Co7Ni [Fm-3m] | r2SCAN | magnetic moment 13.53 μB per formula unit
NbRh3Be [Pm-3m] | r2SCAN | magnetic moment 0.00 μB/formula unit
AgCuCdAlSe4 [I-4] | r²SCAN+rVV10 | total spin moment 0.00 μB per formula unit
corundum-type gallium oxide | r²SCANh | net moment per formula unit 0.00 μB